LDA predicts that AlNb2W3 (P2/m) has a density of states within about 0.4 eV of the Fermi level of 0.715 states/eV per atom.
r2SCAN predicts that Ru<sub>4</sub>Ag<sub>2</sub>Cu<sub>5</sub>Ni (Cm) has a density of states within about 0.4 eV of the Fermi level of 1.093 states/eV per atom.
PBEsol gives FeCoRuGe (R-3m) ((2+2) SL) a density of states within about 0.4 eV of the Fermi level of 0.880 states/eV per atom, a spin polarisation near the Fermi level of -35.99 %, a shear modulus (Hill average) of 59.68 GPa, a Young's modulus (Hill average) of 164.5 GPa, a largest spin moment on one atom of 2.920 μB and a Poisson's ratio (Hill average) of 0.378.
PBEsol gives MnRu2Li (R-3m) (at 12 GPa) a density of states within about 0.4 eV of the Fermi level of 0.971 states/eV per atom and a largest spin moment on one atom of 1.179 μB.
optB88-vdW predicts that Ga substituting for Ge in Zr3RuAl3Ge2 (P31m) (1 in 6) has a density of states within about 0.4 eV of the Fermi level of 0.528 states/eV per atom.
r2SCAN+rVV10 gives Ti<sub>2</sub>NbCo<sub>6</sub>Ga<sub>3</sub> (Immm) a density of states within about 0.4 eV of the Fermi level of 0.386 states/eV per atom, a spin polarisation near the Fermi level of 66.25 % and a largest spin moment on one atom of 0.945 μB.
vdW-DF-cx gives Mo on the Ti site (Mo<sub>Ti</sub>) (site 1 of 2) in HfTi<sub>5</sub>Nb<sub>2</sub>N<sub>8</sub> (I4/mmm) (1 in every 10 substituted) a density of states within about 0.4 eV of the Fermi level of 0.437 states/eV per atom.
PBEsol predicts that NbPd<sub>3</sub> (Fmmm) has a density of states within about 0.4 eV of the Fermi level of 0.499 states/eV per atom.
HSE06 predicts that Sc substituting for Ti in TiWCoPt (Pmmm) (1 in 8) has a density of states within about 0.4 eV of the Fermi level of 0.636 states/eV per atom.
PBEsol predicts that Sc<sub>2</sub>PdPt (P4/mmm) has a density of states within about 0.4 eV of the Fermi level of 0.648 states/eV per atom.
PBEsol predicts that Te on the Se site (Te<sub>Se</sub>) (3-fold site) in Co<sub>4</sub>InSe<sub>8</sub> (I-4m2) (1 in every 16 substituted) has a density of states within about 0.4 eV of the Fermi level of 0.600 states/eV per atom.
TPSS predicts that ZrScInAl (I4/mmm) has a density of states within about 0.4 eV of the Fermi level of 0.803 states/eV per atom.